DFT-r2SCAN gives orthorhombic LaTiSe3 (Pnma) a unit cell volume (Z = 4) of 471.4 Å³ and a volume per atom of 23.57 Å³.